Calculated properties

Task: estimate the Boltzmann equation in r2SCAN, with In's mass set to 51 result for InV2O5 (C2/c) (temperature: 300, grain: 50, mass of: In, mass: 51.0).
Answer: average frequency-normalised phonon broadening at room temperature from Boltzmann transport in r2SCAN with a modified mass for one element 2.05 %, coherence fraction κ_C/(κ_P + κ_C) at room temperature from r2SCAN BTE calculations with one element's mass modified 8.52 %, Γ_4ph/Γ_total of heat-carrying phonons at room temperature (r2SCAN, BTE, mass of one element changed) 4.1 % and mean free path above which phonons carry half of the heat at room temperature (Boltzmann transport equation, r²SCAN, altered mass for one element) 28.5 nm

Q: What does GFN1-xTB (tight binding) give for ordered InP0.2As0.8 (I-4m2) (-1.2% (001) biaxial strain) (remark: without LO-TO splitting)?
A: The ω_max(Γ) is 342 cm-1.

Task: estimate the r2SCAN+rVV10 result for Ho2SiAt2 (R-3m).
Answer: formation energy per atom -1.17 eV per atom

Q: What does r2SCAN+rVV10 give for monoclinic MoO2(010) deposited on InSb(100) (remark: this method failed a lab check: work of separation)?
A: The work of separation W_sep is 0.561 J/m^2.

Task: estimate the r2SCAN meta-GGA result for NaS (sodium disulfide) (Cmce) (+2.25% [100]/[010] shear strain) (remark: doubtful: it relaxed to a cell whose proportions differ from the given one's by over 8%).
Answer: calculated direct band gap 2.296 eV

Task: estimate the r2SCAN+rVV10 result for Ba2Bi4Sb (I4/mmm).
Answer: Ba 5d partial density of states at the Fermi level per eV per Ba atom 0.32, Bi 6s partial density of states at the Fermi level per eV per Bi atom 0.040, Bi 6p partial density of states at the Fermi level per eV per Bi atom 0.63, Sb 5s partial density of states at the Fermi level per eV per Sb atom 0.046 and Sb 5p partial density of states at the Fermi level per eV per Sb atom 0.82

Q: What does r2SCAN with spin–orbit coupling give for negative charge carriers (e⁻) in LuNbO4 (lutetium niobate) (C2/m)?
A: The thermopower at 600 K for a doping level of 1e+18 cm⁻³ is -633 μV/K, the thermopower at 600 K for a doping level of 1e+19 cm⁻³ is -435 μV/K, the thermopower at 600 K for a doping level of 1e+20 cm⁻³ is -242 μV/K and the thermopower at 600 K for a doping level of 1e+21 cm⁻³ is -77 μV/K.

Q: What does HSE06 hybrid DFT give for Be(BH4)2 (C2/c)?
A: The calculated minimum direct band gap is 7.98 eV and the calculated SOC-corrected band gap is 7.74 eV.

Task: estimate the r2SCAN meta-GGA result for La4Hf3O12 (P-1).
Answer: mean Bader atomic volume of lanthanum 18.4 Å^3, mean Bader atomic volume of hafnium 10.6 Å^3 and mean Bader atomic volume of oxygen 14.4 Å^3

Q: What does r2SCAN meta-GGA give for Fe2Rh3Ir5 (C2/m)?
A: The net magnetic moment μ is 0.00 μB/atom.

Task: estimate the r2SCAN meta-GGA result for recoil-free γ-ray resonance absorption by iron-57 in LiPm2FeO6 (R-3) (remark: 4f moments left out).
Answer: Fe Mössbauer isomer shift with respect to α-iron -0.36 mm/s, Fe quadrupole splitting 0.07 mm/s, EFG tensor eigenvalue V_zz for Fe 0.42 ×10²¹ V/m², (V_xx − V_yy)/V_zz at the Fe site 0.16 and Fe spin moment (atomic sphere) 2.39 μ_B

Task: estimate the r2SCAN+rVV10 result for K2PtBr4 (potassium tetrabromoplatinate(II)) (P4/mmm).
Answer: r.m.s. amplitude of thermal vibration of K along the c-axis at T = 298 K 0.152 Å, rms thermal displacement of K atoms normal to the c axis at 298 K 0.177 Å, r.m.s. amplitude of thermal vibration of Pt along the c-axis at T = 298 K 0.145 Å, rms thermal displacement of Pt atoms normal to the c axis at 298 K 0.132 Å, r.m.s. amplitude of thermal vibration of Br along the c-axis at T = 298 K 0.182 Å and rms thermal displacement of Br atoms normal to the c axis at 298 K 0.143 Å